Calculated properties

r2SCAN gives ScNbO4 (P-4m2) a unit-cell volume of 63.37 Å³ and a number of atoms in the cell of 6.
r2SCAN+D4 predicts that NaCl-type lanthanum monosulfide has a volume of the conventional unit cell of 202.3 Å³, a number of atoms in the cell of 8 and a volume per atom of 25.29 Å³.
r2SCAN gives Ca2Cu3AlGe4 (C222) a unit cell volume (20 atoms) of 355.0 Å³.
PBEsol gives rhombohedral Sn9C (#160) a unit cell volume (hexagonal axes, 30 atoms) of 932.0 Å³.
PBEsol predicts that tetragonal TiNiSi2 (#123) has a unit-cell volume (4 atoms) of 49.73 Å³.
SevenNet-0 (machine-learned potential) gives Li2BiAsO6 (C2) a unit cell volume of 239.7 Å³, a number of formula units Z of 2 and a volume per atom of 11.99 Å³.
PET-OMat-S (machine-learned potential) predicts that monoclinic Ca2Pd2Zn (#12) has a unit cell volume of 218.8 Å³ and a number of formula units Z of 2.
WC predicts that trigonal MgCdBe2Se4 (#156) has a unit cell volume of 174.0 Å³, a number of formula units Z of 1 and a volume per atom of 21.75 Å³.
optPBE-vdW gives monoclinic C4H8N2O4 (#12) a volume of the unit cell (36 atoms) of 341.4 Å³.
r2SCAN+rVV10 predicts that tetragonal Tl2AgSbSe4 (#121) has a volume of the conventional unit cell of 441.6 Å³ and a number of atoms in the cell of 16.
r2SCAN gives LaPt5 (P6/mmm) a volume of the unit cell of 112.9 Å³ and a number of formula units Z of 1.
r2SCAN predicts that hexagonal Ca2Co12P7 (#174) has a unit-cell volume of 248.0 Å³, a number of formula units Z of 1 and a volume per atom of 11.81 Å³.
r2SCAN+rVV10 gives monoclinic TeS5 (#5) a cell volume of 310.9 Å³ and a number of atoms in the cell of 12.
r2SCAN+rVV10 predicts that rhombohedral SrSn3As4 (#166) has a cell volume (hexagonal axes, 24 atoms) of 595.2 Å³.
PBEsol gives rhombohedral InBN2 (#160) a volume of the conventional unit cell (hexagonal axes) of 125.0 Å³ and a number of atoms in the cell of 12.
r2SCAN+D4 gives rhombohedral Ca2SCl2 (#166) a unit-cell volume (hexagonal axes, 15 atoms) of 389.6 Å³ and a volume per atom of 25.97 Å³.
LDA gives hexagonal Ti2Al (#194) a cell volume V of 93.40 Å³, a number of formula units Z of 2 and a volume per atom of 15.57 Å³.
PBE predicts that orthorhombic RuV3O8 (#65) (remark: doubtful) has a cell volume (Z = 2) of 242.2 Å³.
PBE+D3(BJ) gives orthorhombic BAl3As3Sb (#46) a unit-cell volume (Z = 4) of 697.1 Å³.
r2SCAN predicts that orthorhombic LaCoN3 (#65) has a conventional cell volume (Z = 4) of 258.2 Å³ and a volume per atom of 12.91 Å³.
r2SCAN+rVV10 gives monoclinic Sn4PS2Cl (#5) a unit cell volume of 816.0 Å³, a number of atoms in the cell of 32 and a volume per atom of 25.50 Å³.
r2SCAN+rVV10 predicts that monoclinic SrSI (#12) has a unit cell volume of 426.7 Å³ and a number of atoms in the cell of 12.
r2SCAN+rVV10 gives BeGa2As2I2 (P-421m) a unit-cell volume of 368.8 Å³, a number of atoms in the cell of 14 and a volume per atom of 26.34 Å³.
MACE-MPA-0 (machine-learned potential) predicts that rhombohedral Ta3CoW2Mo3 (#146) has a cell volume V (hexagonal axes) of 435.8 Å³, a number of atoms in the cell of 27 and a volume per atom of 16.14 Å³.
PBEsol gives rhombohedral MgCd6Se5Te2 (#160) a volume of the conventional unit cell (hexagonal axes) of 1242 Å³ and a number of formula units Z of 3.
PBE gives tetragonal IrNi2Si6 (#139) a cell volume V (18 atoms) of 253.9 Å³.
PBE predicts that monoclinic Eu2O(OH)Cl (#12) has a unit cell volume (Z = 4) of 436.1 Å³ and a volume per atom of 18.17 Å³.
r2SCAN predicts that hexagonal Na5AuP2 (#194) has a unit cell volume of 372.6 Å³ and a number of formula units Z of 2.
MACE-MPA-0 (machine-learned potential) gives Pb4Sn3Se7 (R-3m) a cell volume V (hexagonal axes) of 1223 Å³ and a number of atoms in the cell of 42.
AM05 gives cubic Cu3AuSn4Sb4 (#215) a volume of the conventional unit cell (12 atoms) of 279.0 Å³.
PET-OMAD-S (machine-learned potential) predicts that orthorhombic ordered Si0.5Sn0.5 (#45) has a volume of the conventional unit cell of 387.1 Å³ and a number of atoms in the cell of 16.
r2SCAN gives tetragonal Fe4Ir (#139) a unit-cell volume (Z = 2) of 125.0 Å³.